DFT results

| Crystal | Space group | Method | Result |
|---|---|---|---|
| KNaNpO3 | P21/m | DFT (r2SCAN) | shortest Np–O distance 2.07 Å; shortest Na–O distance 2.38 Å; shortest K–O distance 2.64 Å |
| MgRu2Sn2 | P4/mbm | DFT (r2SCAN) | shortest Ru–Sn distance 2.67 Å; shortest Mg–Ru distance 2.86 Å |
| δ-Y2S3 | P21/m | DFT (r2SCAN) | shortest Y–S distance 2.63 Å |
| FeMnSbTi | F-43m | DFT (r2SCAN) | shortest Mn–Sb distance 2.71 Å; shortest Ti–Fe distance 2.71 Å; shortest Ti–Mn distance 2.71 Å |
| NbSnTi2 | Cmcm | DFT (r2SCAN) | shortest Ti–Nb distance 2.76 Å; shortest Ti–Sn distance 2.82 Å |
| LiAgPuBr6 | P-31c | r²SCAN+U | shortest Li–Br distance 2.76 Å; shortest Pu–Br distance 2.77 Å; shortest Ag–Br distance 2.88 Å |
| CuHf3Pt12 | P4/mmm | DFT (r2SCAN) | shortest Pt–Cu distance 2.75 Å; closest Pt–Pt contact distance 2.75 Å; shortest Hf–Pt distance 2.76 Å |
| I5KMnSr | C2/c | r²SCAN+U+rVV10 | shortest Mn–I distance 2.71 Å; shortest Sr–I distance 3.16 Å; shortest K–I distance 3.45 Å |